Calculated properties

We ran r2SCAN on Y₃MgRh₄ (R3̄m) and found that its magnetization M is 0.00 μB per atom. We ran r²SCAN+rVV10 on KHg(NO₃)Br₂ (P6₃/mmc) and found that its magnetization M is 0.00 μB per atom.